First-principles data

tetragonal La$_{5}$Li$_{5}$Si$_{4}$N$_{12}$ in P$\bar{4}$b2, No. 117, Li vacancy ($\mathrm{V_{Li}}$), 8i site at (0.12, 0.29, 0.14), under the growth conditions most favorable for the defect by r2SCAN with HSE06 band edges (remark: further charges may be stable) → formation energy (E$_{F}$ = E$_{g}$/2) 0.75 eV
tetragonal ordered Mg$_{0.8}$Cd$_{0.2}$S in I$\bar{4}$m2, No. 119, Mg on the Cd site ($\mathrm{Mg_{Cd}}$), at the allowed chemical potentials that minimize its formation energy by r2SCAN with HSE06 band edges → formation energy (E$_{F}$ = E$_{g}$/2) 0.00 eV